Computed values

cubic NaSrAlH6 (F-43m, no. 216) | HSE06 | computed Eg 3.62 eV
rhombohedral Ba2Co9O14 (R-3, no. 148) | r²SCAN+U | bulk modulus B 157 GPa
monoclinic Bi6ZnO7(PO4)2 (C2, no. 5), substitutional erbium on the bismuth site (Er_{Bi}), 4c (0.03, 0.54, 0.74) | r²SCAN with HSE06 band edges (remark: 4f levels left out) | (+1/0) CTL above the VBM 0.72 eV | (+1/0) CTL below the CBM 3.33 eV
Ag3ThBr2Cl6 (C2/m) | r²SCAN+rVV10 | mean Ag Bader volume 18.5 Å^3 | mean Th Bader volume 19.9 Å^3 | mean Br Bader volume 32.8 Å^3 | mean Cl Bader volume 29.3 Å^3
monoclinic tricalcium tungstate (P21/c, no. 14), (010)-oriented surface | r2SCAN | specific surface energy 1.13 J/m2
rhombohedral ordered LiTa0.75Nb0.25O3 (R3, no. 146) | r2SCAN (remark: signs depend on the cell's orientation) | linear EO (Pockels) coefficient r33 -26.4 pm/V | linear EO (Pockels) coefficient r51 -13.0 pm/V | linear EO (Pockels) coefficient r13 -8.34 pm/V | linear EO (Pockels) coefficient r22 3.24 pm/V | linear EO (Pockels) coefficient r11 0.31 pm/V | linear EO (Pockels) coefficient r41 0.02 pm/V
ZnS (F-43m), V migration by the interstitial mechanism, zinc-blende, charge +2, unpaired electrons: 3 | HSE06 (remark: By the program's test, r2SCAN's top is a crossing of two electronic states, and not a smooth saddle) | 3D migration energy barrier Em 1.64 eV
trigonal YMgGaGe2 (P3m1, no. 156) | r2SCAN | mean atomic volume 21.7 Å³/atom